DFT results

Crystal	Symmetry	Case	Functional	Remark	Result
PdNi$_{9}$Sb$_{2}$	P4/mmm	-	r2SCAN with spin–orbit coupling	-	orbital moment of Pd for c-axis magnetisation 0.030 μ_B; Pd orbital moment for magnetization along the a axis 0.022 μ_B
In$_{2}$Au$_{4}$MgLa	R$\bar{3}$m	-	r²SCAN	-	average La Bader charge 1.68 e; average Mg Bader charge 1.63 e; average Au Bader charge -1.09 e; average In Bader charge 0.53 e
InLa$_{3}$Te$_{2}$	Immm	-	r2SCAN+rVV10	-	orbital-resolved DOS at E$_{F}$ for La 5d (eV⁻¹ per La atom) 0.34; orbital-resolved DOS at E$_{F}$ for La 4f (eV⁻¹ per La atom) 0.058; orbital-resolved DOS at E$_{F}$ for In 5s (eV⁻¹ per In atom) 0.002; orbital-resolved DOS at E$_{F}$ for In 5p (eV⁻¹ per In atom) 0.45; orbital-resolved DOS at E$_{F}$ for Te 5s (eV⁻¹ per Te atom) 0.003; orbital-resolved DOS at E$_{F}$ for Te 5p (eV⁻¹ per Te atom) 0.039
Ge-I	-	O in an interstitial position adjacent to substitutional S (O$_{\mathrm{i}}$–S$_{\mathrm{Ge}}$)	HSE06	shallow levels aren't counted	highest stable charge state q$_{max}$ 2 e; min. stable charge state 0 e
Sn$_{5}$RhLa	P4/mmm	-	r²SCAN	-	plasma energy ħω_p 4.19 eV; √⟨v_F²⟩ 5.40 ×10⁵ m/s; ρ$_{0}$ × λ 16.8 ×10⁻¹⁶ Ω m²; minimum plasma energy ħω_p 3.68 eV; maximum plasma frequency 4.43 eV; ρλ product along the best axis 15.5 ×10⁻¹⁶ Ω m²
Mg$_{3}$SnC$_{4}$O$_{12}$	R32	119Sn Mössbauer spectrum	r²SCAN	-	Sn Mössbauer shift δ (w.r.t. CaSnO$_{3}$ or SnO$_{2}$) 4.62 mm/s; Mössbauer quadrupole splitting of tin 0.35 mm/s; EFG V$_{zz}$ (Sn) -4.18 ×10²¹ V/m²; asymmetry parameter η of the Sn EFG tensor 0.00
Zn$_{2}$CoZr$_{6}$	P$\bar{6}$2m	-	r²SCAN	-	bulk modulus 104 GPa
Sn$_{7}$Ni$_{2}$Ca$_{3}$	Cmmm	-	r²SCAN	-	ε$_{2}$ at 0.5 eV excluding the intraband (Drude) term 75; ε$_{2}$ at 0.75 eV excluding the intraband (Drude) term 36; ε$_{2}$ at 1 eV excluding the intraband (Drude) term 33; ε$_{2}$ at 1.25 eV excluding the intraband (Drude) term 26; ε$_{2}$ at 1.5 eV excluding the intraband (Drude) term 22; ε$_{2}$ at 2 eV excluding the intraband (Drude) term 15
Ag$_{3}$TeSe$_{2}$	P2$_{1}$/m	-	r2SCAN+rVV10	-	resistivity–mean free path product along the worst axis 104 ×10⁻¹⁶ Ω m²
Ir$_{2}$Ni$_{6}$Si	C2/m	-	r2SCAN with spin–orbit coupling	-	magnetic anisotropy constant K 4.73 MJ/m³; magnetocrystalline anisotropy (MCA) 0.51 meV per magnetic atom; magnetocrystalline anisotropy field μ₀H_A 26 T; dimensionless magnetic hardness (κ) 5.25; upper limit of the energy product 43 kJ/m³; spin contribution to the magnetization 0.46 T
I4/m Ba$_{2}$CaWO$_{6}$ (110) with a Pm$\bar{3}$m TiIr$_{3}$ (100) overlayer	-	-	r2SCAN+rVV10 with HSE06 band edges	this method failed a lab check: a barrier's change between two metals on one substrate	n-type SBH 0.68 eV; p-type SBH 3.57 eV
Cd2ZnPuO6	R3	-	r²SCAN	-	conduction-band effective mass parallel to the ab plane 24 mₑ
Ga$_{4}$CdP$_{4}$S	R3m	Co atom occupying a Ga lattice site (Co$_{\mathrm{Ga}}$), at (0, 0, 0.2), Wyckoff 3a	r2SCAN with HSE06 band edges	further charges may be stable	Franck–Condon shift for hole capture at charge -2 0.21 eV; ⟨ħω⟩ (h⁺ capture, initial q = -2) 28 meV; lower limit on the Huang–Rhys factor for hole capture by a center of charge -2 7.7
C$_{11}$H$_{9}$CeN$_{2}$O$_{7}$	P$\bar{1}$	-	r2SCAN+rVV10	-	K 24.1 GPa
ordered PdTe$_{1.6}$Se$_{0.4}$	Cm	-	r2SCAN+rVV10	-	orbital-resolved DOS at E$_{F}$ for Pd 4d (eV⁻¹ per Pd atom) 0.30; orbital-resolved DOS at E$_{F}$ for Te 5s (eV⁻¹ per Te atom) 0.032; orbital-resolved DOS at E$_{F}$ for Te 5p (eV⁻¹ per Te atom) 0.45; orbital-resolved DOS at E$_{F}$ for Se 4p (eV⁻¹ per Se atom) 0.43
HgH$_{2}$SeBr$_{2}$	Cmc2$_{1}$	-	r2SCAN+rVV10	-	EFG V$_{zz}$ (H) 1.37 ×10²¹ V/m²; asymmetry parameter η of the H EFG tensor 0.05; H quadrupolar coupling constant C$_{Q}$ (absolute value) 0.095 MHz; highest H NQR frequency 0.072 MHz; EFG V$_{zz}$ (Se) -21.2 ×10²¹ V/m²; asymmetry parameter η of the Se EFG tensor 0.95
MgZn3O4	P3m1	-	HSE06	-	highest principal lattice thermal conductivity at room temperature from the Peierls–Boltzmann equation with the HSE06 hybrid functional 44.59 W/mK
CuPd$_{2}$Sr$_{2}$	Immm	-	r²SCAN	-	heat of formation -0.48 eV per atom
SrGaAlTe4	P4/nbm	-	r2SCAN+rVV10	-	4s-projected electron count per Ga site in the occupied bands 1.1; barycentre of the filled part of the Ga 4s band referenced to the valence band edge E$_{v}$ -6.54 eV; 4p-projected electron count per Ga site in the occupied bands 1.9; 3p-projected electron count per Al site in the occupied bands 1.8; 5s-projected electron count per Te site in the occupied bands 1.7; barycentre of the filled part of the Te 5s band referenced to the valence band edge E$_{v}$ -10.43 eV
AlZn$_{2}$AgS$_{4}$	I$\bar{4}$2m	T = 600 K	r²SCAN	-	median mean free path of heat-carrying phonons 37 nm; median group velocity v$_{g}$ of the heat carriers 2.2 km/s; median lifetime of heat-carrying phonons 18 ps
RuMn$_{3}$Ti$_{4}$	Pmmm	-	r2SCAN with spin–orbit coupling	-	spin contribution to the magnetization 0.28 T
PdTa	P4/nmm	-2% uniaxial deformation along [100]	PBEsol	-	volume per atom 16.1 Å³/atom
Be$_{2}$MgS$_{3}$	Cc	-	r²SCAN	-	energy separation between the two highest valence bands 0.02 eV
Ni$_{5}$MgAs$_{2}$	Immm	-	r²SCAN	-	orbital-resolved DOS at E$_{F}$ for Ni 3d (eV⁻¹ per Ni atom) 0.69; orbital-resolved DOS at E$_{F}$ for As 4s (eV⁻¹ per As atom) 0.031; orbital-resolved DOS at E$_{F}$ for As 4p (eV⁻¹ per As atom) 0.41